Calculated properties

orthorhombic MgCoGa (space group No. 63), double counting: fixed, bands: pbesol, kelvin: 600 by PBEsol+DMFT at 600 K with a fixed double counting => spectral weight on magnetic ions normalised to the total at the poorer edge of the DMFT energy gap, assigned 0 if there is no gap or a broad band sets it 0.00 %, electronic heat capacity coefficient by DMFT 21.81 mJ/(mol K²)
Ag5InSn (space group P4/mmm) by DFT-r2SCAN => energy above the convex hull 97 meV per atom, atomization energy per atom 2.80 eV per atom, density of states at the Fermi energy 0.34 per eV per atom, unenhanced Sommerfeld coefficient γ 5.53 mJ/(mol K²), crystal density 9.06 g/cm³, DFT+SOC formation energy 0.063 eV per atom
orthorhombic SrPd2Sn4 (space group No. 62) by DFT-r2SCAN => energy above the convex hull 25 meV per atom, atomization energy per atom 3.83 eV per atom, density of states at the Fermi energy 0.41 per eV per atom, unenhanced Sommerfeld coefficient γ 6.72 mJ/(mol K²), crystal density 7.92 g/cm³, DFT+SOC formation energy -0.537 eV per atom
gamma-manganese sulfide (MnS) by DFT-r2SCAN => lattice vibrational entropy at 50 K 7.8 J/(mol K), lattice vibrational entropy at 100 K 21.2 J/(mol K), lattice vibrational entropy at 200 K 45.0 J/(mol K), lattice vibrational entropy at 298 K 62.2 J/(mol K), lattice vibrational entropy at 600 K 95.4 J/(mol K), lattice vibrational entropy at 1000 K 120.4 J/(mol K); vs observed: MnS (Fm-3m): standard entropy = 80.3 J/(mol K) (298 K)
amorphous cobalt-hafnium-boron alloy (70 at.% Co, 16 at.% Hf and 14 at.% B) by DFT-r2SCAN (remark: a learned potential made the glass) => phonon contribution to the entropy at room temperature 3.50 k_B per atom, ZPE 42.1 meV per atom
monoclinic MnRhS4 (space group No. 14) by DFT-r2SCAN => energy above the convex hull 102 meV per atom, atomization energy per atom 4.00 eV per atom, density of states at the Fermi energy 0.015 per eV per atom, unenhanced Sommerfeld coefficient γ 0.24 mJ/(mol K²), crystal density 5.57 g/cm³
Bi2NiO6 (space group P42/mnm) by r²SCAN+U => Cv (T = 50 K) 30.6 J/(mol K), Cv (T = 100 K) 79.2 J/(mol K), Cv (T = 200 K) 144.0 J/(mol K), Cv (T = 298 K) 177.3 J/(mol K), Cv (T = 600 K) 210.6 J/(mol K), Cv (T = 1000 K) 218.7 J/(mol K)
rhombohedral Sr2MgNi16 (space group No. 160) by DFT-r2SCAN => energy above the convex hull 41 meV per atom, atomization energy per atom 4.20 eV per atom, density of states at the Fermi energy 0.98 per eV per atom, unenhanced Sommerfeld coefficient γ 43.9 mJ/(mol K²), crystal density 7.61 g/cm³
cubic Ni7Rh (space group No. 225) by DFT-r2SCAN => energy above the convex hull 14 meV per atom, atomization energy per atom 4.74 eV per atom, density of states at the Fermi energy 1.19 per eV per atom, unenhanced Sommerfeld coefficient γ 22.40 mJ/(mol K²), crystal density 9.64 g/cm³
cubic RhCoHgAl (space group No. 216) by PBEsol+DMFT => Sommerfeld parameter γ 9.412 mJ/(mol K²)
monoclinic Sr2P2Se6 (space group No. 14) by r²SCAN+rVV10 => lattice vibrational entropy at 50 K 55 J/(mol K), lattice vibrational entropy at 100 K 146 J/(mol K), lattice vibrational entropy at 200 K 277 J/(mol K), lattice vibrational entropy at 298 K 365 J/(mol K), lattice vibrational entropy at 600 K 531 J/(mol K), lattice vibrational entropy at 1000 K 656 J/(mol K)
cubic CuInSn (space group No. 216) by DFT-PBEsol => lowest zone-center optical phonon frequency (negative if imaginary) 121.8 cm^-1, orientation-averaged linear thermal expansion coefficient αL(300 K) 17.88 ppm/K, Grüneisen constant γ at room temperature 2.031, Cp (300 K) 75.96 J/(mol K), entropy at 298.15 K 128.19 J/(mol K)
monoclinic Pt2CuZn6 (space group No. 12) by DFT-r2SCAN => energy above the convex hull 27 meV per atom, atomization energy per atom 3.04 eV per atom, density of states at the Fermi energy 0.26 per eV per atom, unenhanced Sommerfeld coefficient γ 5.49 mJ/(mol K²), crystal density 11.38 g/cm³, DFT+SOC formation energy -0.355 eV per atom
tetragonal La2Cu3GaGe4 (space group No. 115) by DFT-r2SCAN => energy above the convex hull 24 meV per atom, atomization energy per atom 4.35 eV per atom, density of states at the Fermi energy 0.20 per eV per atom, unenhanced Sommerfeld coefficient γ 4.8 mJ/(mol K²), crystal density 7.40 g/cm³
orthorhombic PtCu2Au5 (space group No. 55) by DFT-r2SCAN => energy above the convex hull 26 meV per atom, atomization energy per atom 3.86 eV per atom, density of states at the Fermi energy 0.29 per eV per atom, unenhanced Sommerfeld coefficient γ 5.52 mJ/(mol K²), crystal density 17.15 g/cm³, DFT+SOC formation energy -0.048 eV per atom
trigonal LiMgPd2Al2 (space group No. 164) by DFT-r2SCAN => energy above the convex hull 0.0 meV per atom, atomization energy per atom 3.82 eV per atom, density of states at the Fermi energy 0.24 per eV per atom, unenhanced Sommerfeld coefficient γ 3.42 mJ/(mol K²), crystal density 5.64 g/cm³
hcp calcium (Ca) by PET-OMAD-S (machine-learned potential) => lowest zone-center optical phonon frequency (negative if imaginary) 71.11 cm^-1, orientation-averaged linear thermal expansion coefficient αL(300 K) 20.46 ppm/K, α⊥c(300 K) 21.14 ppm/K, linear expansion coefficient α∥c at room temperature 19.11 ppm/K, Grüneisen constant γ at room temperature 1.103, Cp (300 K) 24.82 J/(mol K); vs observed: Ca (Fm-3m): linear thermal expansion coefficient = 22.3 10⁻⁶/K (273 to 673 K), linear thermal expansion coefficient = 22.4 10⁻⁶/K (300 K); Ca (fcc, Fm-3m): Grüneisen parameter = 1.09; Ca (α (A1), Fm-3m): linear thermal expansion coefficient = 22 10⁻⁶/K (273 to 373 K); Ca (α, fcc, Fm-3m): heat capacity = 25.31 J/(mol K) (298 K)
rhombohedral Ta3Co3Al2 (space group No. 155) by PBEsol+DMFT => Sommerfeld parameter γ 18.008 mJ/(mol K²)
amorphous W2NiP alloy by DFT-r2SCAN (remark: a learned potential made the glass) => DOS at EF 0.57 per eV per atom, noninteracting Sommerfeld coefficient 1.6 ×10⁻⁴ k_B/K per atom
monoclinic MgNiAl3 (space group No. 11) by DFT-r2SCAN => energy above the convex hull 38 meV per atom, atomization energy per atom 3.72 eV per atom, density of states at the Fermi energy 0.34 per eV per atom, unenhanced Sommerfeld coefficient γ 4.00 mJ/(mol K²), crystal density 3.36 g/cm³
monoclinic Sc8SiTe3 (space group No. 6) by DFT-r2SCAN => energy above the convex hull 0.0 meV per atom, atomization energy per atom 4.53 eV per atom, density of states at the Fermi energy 0.57 per eV per atom, unenhanced Sommerfeld coefficient γ 16.1 mJ/(mol K²), crystal density 4.62 g/cm³, DFT+SOC formation energy -0.881 eV per atom
orthorhombic W7Mo5 (space group No. 65) by DFT-r2SCAN => energy above the convex hull 7 meV per atom, atomization energy per atom 6.99 eV per atom, density of states at the Fermi energy 0.46 per eV per atom, unenhanced Sommerfeld coefficient γ 13.0 mJ/(mol K²), crystal density 15.47 g/cm³, DFT+SOC formation energy 0.007 eV per atom
tetragonal TaRhAu (space group No. 107), -3.6% biaxial strain parallel to (001) by PBEsol+DMFT => Sommerfeld parameter γ 4.254 mJ/(mol K²)
tetragonal Ba2Au3In4Sb (space group No. 115) by DFT-r2SCAN => energy above the convex hull 77 meV per atom, atomization energy per atom 3.28 eV per atom, density of states at the Fermi energy 0.39 per eV per atom, unenhanced Sommerfeld coefficient γ 9.2 mJ/(mol K²), crystal density 8.75 g/cm³, DFT+SOC formation energy -0.635 eV per atom